formula  symmetry  theory  elastic constant (C46) [GPa]
monoclinic ordered W$_{0.5}$Mo$_{0.5}$Te$_{2}$  Cm  r2SCAN+rVV10  -9.6